AgIrTeO6 in P-31c, at 600 K; r²SCAN; wavenumber below which vibrational modes carry 50% of the heat current 53 cm^-1; wavenumber below which vibrational modes carry 90% of the heat current 154 cm^-1
Ti2TaSi2 in P4/mbm; GGA-PBEsol; minimum optical phonon frequency ω$_{min}$ at the Γ point (imaginary modes negative) 88.56 cm^-1; basal-plane resistivity due to electron-phonon scattering at 300 K 19.11 micro-ohm cm; c-axis electron-phonon resistivity at 300 K 11.64 micro-ohm cm; electron-phonon coupling constant λ 0.187; 300 K electron mean free path 11.05 nm